Computed values

formula	symmetry	method	holes' conductivity mass on HSE06's bands [mₑ]
MgCd2S3	Cmc21	a thermal average over PBEsol's bands (fitted to HSE06's, with spin-orbit coupling)	1.599